{"compound": "LiEu4B3N6", "space_group": "Im-3m", "method": "PBE", "conventional cell volume [Å³]": 394.0, "number of atoms in the cell": 28}
{"compound": "TaC", "space_group": "F-43m", "method": "r²SCAN", "conventional cell volume [Å³]": 111.8, "number of formula units Z": 4, "volume per atom [Å³]": 13.98}
{"compound": "Ir4Al13", "space_group": "C2/m", "method": "r²SCAN", "conventional cell volume (Z = 6) [Å³]": 1593}
{"compound": "Ta2Ni3PdAu2", "space_group": "C222", "method": "SevenNet-0 (machine-learned potential)", "conventional cell volume [Å³]": 234.1, "number of atoms in the cell": 16}